Computed values

AlIn7Sb8 (F-43m, no. 216), electron carriers | HSE06 with spin–orbit coupling | Seebeck coefficient (1e+18 cm⁻³ doping, 600 K) -174 μV K⁻¹ | Seebeck coefficient (1e+19 cm⁻³ doping, 600 K) -74 μV K⁻¹